Calculated properties

Q: What does DFT (r2SCAN) give for CaMg2CdTe3Se (Immm)?
A: The conventional cell volume is 434.3 Å³, the number of atoms in the cell is 16 and the volume per atom is 27.14 Å³.

Task: estimate the r2SCAN+D3(BJ) result for GeH3Cl (Cmc21, #36).
Answer: cell volume V 317.4 Å³ and number of atoms in the cell 20